Simulation summary

Within r2SCAN, Al2Ca2Cd15O32Si6 (space group P-1) is found to have a magnetic moment of 0.00 μB/formula unit.
Within rev-vdW-DF2, Bi2Mn6Ni (space group P-62m) (remark: doubtful) is found to have a total magnetic moment of 0.19 μB/formula unit.
FeHf3Ir2 (space group P4/mmm) was studied in PBEsol+SOC (remark: doubtful; another spin order may be lower), where its total magnetization equals 1.16 μB per formula unit.
Within MS2, Ag2MnSnS4 (space group I-42m) (remark: other calculations of this phase find no net moment) is found to have a magnetic moment per formula unit of 5.00 μB.
Within r2SCAN, AlCaCo2Si2 (space group Cmcm) is found to have a magnetic moment per formula unit of 0.00 μB.
Bi31Ca16LuO64 (space group Cm) was studied in r2SCAN+rVV10, where its magnetic moment per formula unit equals 0.00 μB.
Within r2SCAN, LaLi3P2 (space group P-3m1) is found to have a total spin moment per formula unit of 0.00 μB.
Ba2NiO5Sr2 (space group R-3m) was studied in r2SCAN+U, where its total magnetization equals 2.0 μB per formula unit.